First-principles data

1. NaSrBr3 (#63): r²SCAN G 11 GPa, Young's modulus E 29 GPa
2. hexagonal Na2CO3: r²SCAN electron DOS mass m_de 0.61 mₑ, effective density of states for electrons at T = 300 K 1.2e+19 cm^-3, energy of the next conduction band above the lowest one 1.41 eV, m_h* 2.3 mₑ, hole density-of-states effective mass 3.2 mₑ, hole effective density of states (Nv) at 300 K 1.5e+20 cm^-3
3. YPt2Ag (P4/mmm): r²SCAN free-carrier plasma frequency 3.79 eV, rms band velocity at the Fermi level 8.08 ×10⁵ m/s, product of electrical resistivity ρ and carrier mean free path λ 29.9 ×10⁻¹⁶ Ω m², plasma frequency along the direction where it is lowest 3.63 eV, maximum plasma frequency 4.10 eV, ρ_0λ along the best axis 24.5 ×10⁻¹⁶ Ω m²
4. Y2ZrRu3 (#65): r²SCAN closest Zr–Ru contact distance 2.77 Å, closest Y–Ru contact distance 2.85 Å
5. PtPdSi4 (#123): PET-OMAD-S (machine-learned potential) lowest ω_opt(Γ) (< 0 if imaginary) 101.2 1/cm
6. Na2Hg(CO3)2 (#148): r²SCAN Hg 5d electron count per atom (filled states) 9.9, normalized first moment of the occupied Hg 5d projected density of states about the VBM -4.85 eV, C 2p electron count per atom (filled states) 1.4, normalized first moment of the occupied C 2p projected density of states about the VBM -6.20 eV, O 2p electron count per atom (filled states) 4.9, normalized first moment of the occupied O 2p projected density of states about the VBM -3.34 eV
7. YIr2 on α-Ga2O3 (0001): r²SCAN interfacial energy σ -1.48 J/m^2
8. YFe2B2C (#139): r²SCAN ΔE_f -0.4 eV/atom
9. Sc3Zr (Pmmn): r²SCAN ΔE_f 0.0 eV/atom
10. YCoIn2 (#63): r²SCAN free-carrier plasma frequency 2.96 eV, rms band velocity at the Fermi level 3.41 ×10⁵ m/s, product of electrical resistivity ρ and carrier mean free path λ 21.1 ×10⁻¹⁶ Ω m², plasma frequency along the direction where it is lowest 2.03 eV, maximum plasma frequency 4.08 eV, ρ_0λ along the best axis 11.7 ×10⁻¹⁶ Ω m²
11. Co4Ga3Ge (R-3m): MACE-MPA-0 (machine-learned potential) (remark: without LO-TO splitting) highest-frequency Γ mode without LO–TO splitting 220 1/cm
12. PdPtBi4 (#123): r2SCAN+rVV10 electric field gradient V_zz at Bi 5.16 ×10²¹ V/m², EFG asymmetry parameter η at the Bi site 0.85